Crystal  Symmetry  Method  Remark  Pugh ratio (K/G)  P-wave velocity VP [km/s]  vt [km/s]  Average acoustic velocity [km/s]  TD [K]  κ_min [W/m-K]
BaCaPb  No. 62  DFT (r2SCAN)  -  1.49  3.10  1.84  2.04  179  0.33
Gd3Ni13B2  No. 191  DFT (r2SCAN)  metallic, and in good metals electrons carry most of the heat  2.09  5.46  2.95  3.29  421  1.2
RbTmS2  No. 166  r2SCAN+rVV10  -  1.59  4.32  2.53  2.80  281  0.59
Li3Ga(BO3)2  No. 2  DFT (r2SCAN)  -  1.80  6.54  3.69  4.11  574  1.7
FeRhIrPd  No. 99  DFT (r2SCAN)  metallic, and in good metals electrons carry most of the heat  2.10  5.28  2.85  3.18  394  1.1
Co2NiPd  No. 129  DFT (r2SCAN)  metallic, and in good metals electrons carry most of the heat  2.30  5.68  2.98  3.33  435  1.2
FeRh6Zn  No. 123  DFT (r2SCAN)  metallic, and in good metals electrons carry most of the heat  2.54  5.65  2.87  3.22  402  1.1
Sc4O  No. 64  DFT (r2SCAN)  metallic, and in good metals electrons carry most of the heat  1.93  6.34  3.51  3.91  434  1.0